| Crystal | Symmetry | Method | Result |
|---|---|---|---|
| BaPbS₂ | R3̄m, #166 | r2SCAN+rVV10 | averaged effective mass of the heavier carrier type (electron or hole) 0.70 mₑ |
| GaPSeS₃ | P2₁/c, #14 | r2SCAN+rVV10 | averaged effective mass of the heavier carrier type (electron or hole) 2.16 mₑ; ratio of the larger to the smaller of the average electron and hole effective masses 1.79 |